Crystal	Symmetry	Case	experiment	Method	Remark	Result
Ir₂Ga₉	P2₁/c, No. 14	-	Ir2Ga9 (Rh2Ga9 type, Pc): Debye temperature 325 K	r2SCAN	metallic, and in good metals electrons carry most of the heat	K/μ 1.71; longitudinal wave velocity 4.56 km s⁻¹; shear wave velocity 2.61 km s⁻¹; vm 2.90 km s⁻¹; ΘD 340 K; κL,min 0.84 W/(m K)
Na₂ScCrS₄	P2/m, No. 10	-	-	r2SCAN shifted to the HSE06 gap	-	theoretical onset–gap separation (E_onset − E_gap) 0.31 eV; photon energy at which the direct absorption coefficient reaches 10 μm⁻¹ 2.86 eV; α at 589 nm (direct transitions only) 0.00 per μm; ideal solar conversion efficiency of a 0.5 micron thick PV cell without phonon-assisted absorption 8.6 %
TlInS₂	R3̄m, No. 166	-	-	r2SCAN	-	mean force-constant self-term for Tl 24 N/m; mean force-constant self-term for In 105 N/m; mean force-constant self-term for S 86 N/m
Mg2Sn2As3P	C2	electrons	-	r2SCAN + SOC	-	maximum power factor per unit relaxation time (PF/τ) at room temperature 9.7 ×10¹⁰ W/(m K² s); maximum power factor per unit relaxation time (PF/τ) at 600 K 37 ×10¹⁰ W/(m K² s); maximum power factor per unit relaxation time (PF/τ) at 900 K 67 ×10¹⁰ W/(m K² s)
tetragonal NbGa₃(001) deposited on cubic Be₂C(111)	-	-	-	r2SCAN+rVV10	-	minimum interfacial distance 2.32 Å; interface dipole 1.23 eV
Ba13Nb14O42	P-1	(011) surface	-	r2SCAN	-	specific surface energy 1.39 J m-2
GaN	-	N_Ga defect	-	r2SCAN with HSE06 band edges	-	number of unpaired electrons per defect of charge +2 0.00; number of unpaired electrons per defect of charge +1 1; number of unpaired electrons per defect of charge 0 0.00
Ge(SeO₃)₂	Pa3̄, No. 205	-	-	r2SCAN	-	Ge RMS displacement per axis at 0 K 0.035 Å; Se RMS displacement per axis at 0 K 0.038 Å; O RMS displacement per axis at 0 K 0.059 Å
SrInBi	Pnma, No. 62	-	-	r2SCAN+rVV10	-	centroid of the occupied Bi 6p PDOS (EF = 0) -2.29 eV
Pd₂SBr₂	I4₁/amd, No. 141	-	-	r2SCAN+rVV10 shifted to the HSE06 gap	-	theoretical onset–gap separation (E_onset − E_gap) 0.39 eV; photon energy at which the direct absorption coefficient reaches 10 μm⁻¹ 2.45 eV; α at 589 nm (direct transitions only) 0.00 per μm; ideal solar conversion efficiency of a 0.5 micron thick PV cell without phonon-assisted absorption 12.6 %
La₂AuSn₂	C2/m, No. 12	-	-	r2SCAN	metallic, and in good metals electrons carry most of the heat	K/μ 1.92; longitudinal wave velocity 3.73 km s⁻¹; shear wave velocity 2.07 km s⁻¹; vm 2.31 km s⁻¹; ΘD 225 K; κL,min 0.47 W/(m K)
SrAgIn₄	Cmcm, No. 63	-	-	r2SCAN	-	interband part of Im ε(ω) at a photon energy of 0.5 eV 114; interband part of Im ε(ω) at a photon energy of 0.75 eV 79; interband part of Im ε(ω) at a photon energy of 1 eV 64; interband part of Im ε(ω) at a photon energy of 1.25 eV 48; interband part of Im ε(ω) at a photon energy of 1.5 eV 37; interband part of Im ε(ω) at a photon energy of 2 eV 20
Cu₂HgGeTe₃S	Cm, No. 8	-	-	r2SCAN+rVV10	-	CIE L* 64; redness (a*) 1; color parameter b* -2; CIELAB chroma C* 2
amorphous hafnium aluminum zirconium oxynitride (Hf₀.₇₁Al₀.₁₉Zr₀.₁O₁.₂₄₈N₀.₄₃₈)	-	-	-	r2SCAN+rVV10	a learned potential made the glass; this method failed its lab check; its conductivities tend to be low	κ at room temperature in the Allen-Feldman model 0.826 W/(m K); thermal diffusivity D at room temperature 0.331 mm²/s
Ti(AsO₄)F	C2/c, No. 15	-	-	r2SCAN	-	me* at 2° from c 2.2 m_e; electron effective mass along b 3.5 m_e; electron effective mass m* along a direction tilted 2° from the reciprocal axis a* 4.1 m_e
Ag2SnSbS4	Pmn21	-	-	r2SCAN+rVV10	-	ħω_p (intraband, unscreened) 3.32 eV; smallest principal value of unscreened ħω_p 3.03 eV; first (lowest) plasmon energy 17.45 eV; solar absorptance at zero transmittance 55 %; luminous transmittance of a 10 nm thick film 32 %; spectral width of the indefinite-permittivity range 0.00 eV
GdPdBi	F4̄3m, No. 216	-	Young's modulus 102 GPa (half-Heusler, polycrystal, spark plasma sintered, PEM)	r2SCAN+rVV10	-	polycrystalline shear modulus G 42.1 GPa; Young's modulus (isotropic average) 109 GPa; Poisson's ratio (polycrystalline average) 0.295; C11 145 GPa; C12 60.3 GPa; C13 60.3 GPa
Zr₃FeN(110) surface	Cmcm, No. 63	thickness t = 9.3 Å	-	r2SCAN	-	mean distance to the closest neighbouring atom 2.211 Å; distance between the top and bottom atomic planes of the slab 8.162 Å; shortest nearest-neighbor distance 2.088 Å
In₃GaAl₂N₆	P3m1, No. 156	-	-	r2SCAN	-	lowest optical phonon frequency at Γ (imaginary shown as negative) 54.86 cm^-1; lattice thermal conductivity (κxx + κyy + κzz)/3 at room temperature 54.86 W/(m K); basal-plane (⊥ c) lattice thermal conductivity at room temperature 68.62 W/(m K); directionally averaged lattice thermal conductivity at room temperature without isotope scattering 55.58 W/(m K)
La4N2Te2Se	C2/m	at 600 K	-	r2SCAN+rVV10	-	median velocity of phonons carrying heat along the best-conducting direction 1.5 km s⁻¹; median relaxation time τ of the heat carriers in the direction of maximum thermal conductivity 3.9 ps
Ca₂TaCo₄Si₃	P4̄m2, No. 115	at the lattice parameters of Ca₂TaIr₄Si₃	-	PBEsol	-	B0 57 GPa
BaMg2Si2O7	C2/c	-	-	HSE06	-	theoretical lowest direct bandgap 6.57 eV; theoretical Eg (with SOC) 6.47 eV
BaSc₂Si₃O₁₀	P2₁/m, No. 11	temperature: 300 K	-	r2SCAN	-	Λ_median of heat-carrying phonons 40 nm; median vg of heat-carrying phonons 3.0 km s⁻¹; thermal-conductivity-weighted median phonon lifetime 13 ps
HfTi₂C	R3̄m, No. 166	-	-	r2SCAN	-	mean imaginary part of the interband dielectric function from 800 to 2500 nm 36